First-principles data

Crystal  Space group  Case  Theory  Adsorption energy of C by HSE06+D4 [eV]
Ir<sub>3</sub>RuZn<sub>12</sub>  No. 187  (0001) surface  the study of adsorption in HSE06+D4 (starting from r2SCAN's structures)  3.65